Computed values

| Crystal | Space group | Method | Result |
|---|---|---|---|
| Cs2YScTe4 | P2/m | r²SCAN+rVV10 | hole mass (along a) 0.35 m_e; hole mass (along b) 0.36 m_e; hole mass (normal to the ab plane) 2.9 m_e |
| CoFeP2O7 | P1 | r²SCAN+U | hole mass (at 20° from a) 34 m_e |
| CaTaSbO6 | P-31c | DFT-r2SCAN | hole mass (in the ab plane) 8.1 m_e; hole mass (along c) 5.4 m_e |
| FrLiMnSe2 | I-4m2 | r²SCAN+rVV10 | hole mass (in the ab plane) 1.5 m_e; hole mass (along c) 0.97 m_e |
| Sr3Ga2N4 | C2/c | DFT-r2SCAN | hole mass (at 2° from the normal to the ab plane) 0.40 m_e; hole mass (at 2° from a) 2.7 m_e; hole mass (along b) 3.4 m_e |
| C8H4Cu2IN5 | C2/c | r²SCAN+rVV10 | hole mass (along b) 6.0 m_e; hole mass (at 12° from [101]) 44 m_e |
| CsH4I3 | C2/m | r²SCAN+rVV10 | hole mass (at 17° from [101]) 0.70 m_e; hole mass (along b) 1.5 m_e; hole mass (at 24° from c) 11 m_e |
| KGaCr2O8 | C2/m | DFT-r2SCAN | hole mass (along b) 1.4 m_e; hole mass (at 42° from a) 4.7 m_e; hole mass (at 42° from the normal to the ab plane) 16 m_e |
| tricesium hexafluoroscandate | P2_1/c | DFT-r2SCAN | hole mass (at 9° from the normal to the ab plane) 17 m_e; hole mass (at 9° from a) 24 m_e; hole mass (along b) 24 m_e |
| SrLaAuSe3 | Cmcm | r²SCAN+rVV10 | hole mass (along a) 0.61 m_e; hole mass (along c) 1.0 m_e; hole mass (along b) 1.7 m_e |
| Sr2Ca6Mn7TiO24 | P1 | r²SCAN+U | hole mass (at 6° from b) 2.7 m_e; hole mass (at 6° from the normal to the bc plane) 3.1 m_e; hole mass (at 2° from the normal to the ab plane) 24 m_e |
| Th(C2O4)2·4H2O | C2/c | r²SCAN+rVV10 | hole mass (along [101]) 2.7 m_e |